PET-MAD-S 1.6+D3(BJ) (machine-learned potential) gives Ga4InYN6 (Cm) a conventional cell volume of 306.8 Å³ and a number of atoms in the cell of 24. LDA gives A15 PtTi3 a cell volume V of 120.4 Å³ and a number of formula units Z of 2. LDA gives InZnTiHf (P4mm) a conventional cell volume of 68.87 Å³, a number of formula units Z of 1 and a volume per atom of 17.22 Å³. r2SCAN gives AlNiLa (P-62m) a volume of the conventional unit cell of 180.2 Å³ and a number of formula units Z of 3. rVV10 gives SnAu (P4/mmm) a conventional cell volume (2 atoms) of 46.02 Å³. r²SCAN+U predicts that corundum-type dititanium trioxide has a volume of the conventional unit cell (hexagonal axes, Z = 6) of 325.2 Å³. r2SCAN predicts that Fe2NaSi2 (I4/mmm) has a unit-cell volume (Z = 2) of 146.5 Å³. r2SCAN predicts that HgSb2O6 (P-31m) has a conventional cell volume of 119.6 Å³, a number of atoms in the cell of 9 and a volume per atom of 13.29 Å³. AM05 gives AlLaCa2O (P4/mmm) a cell volume of 115.1 Å³, a number of atoms in the cell of 5 and a volume per atom of 23.02 Å³. r2SCAN predicts that Th3C2Br (P63/mmc) has a unit cell volume of 268.0 Å³ and a number of formula units Z of 2. LDA gives UAgP2 (I4/mmm) (remark: doubtful) a volume of the conventional unit cell (16 atoms) of 269.4 Å³ and a volume per atom of 16.84 Å³. r²SCAN+rVV10 predicts that TcSbAs23Te23Se24 (P1) has a volume of the unit cell of 2067 Å³ and a number of formula units Z of 1. SevenNet-0 (machine-learned potential) gives Ni4PtCoFe2 (Pmmm) a conventional cell volume (8 atoms) of 93.74 Å³. r2SCAN predicts that CuPd2Si (Cmcm) has a cell volume (16 atoms) of 215.7 Å³. MACE-MPA-0+D3(BJ) (machine-learned potential) predicts that TiHfMg4Se8 (P2221) has a conventional cell volume of 667.0 Å³ and a number of formula units Z of 2. r2SCAN predicts that Ga4Co (Im-3m) has a unit cell volume (10 atoms) of 166.7 Å³.